Simulation summary

Experiment gives LaSe (Fm-3m) a heat capacity of 11.757 cal/(mol K) (298 K). r2SCAN, harmonic, at constant volume gives rock salt lanthanum monoselenide (LaSe) (Fm-3m) a harmonic heat capacity at 298 K by r2SCAN of 48.4 J/(mol K).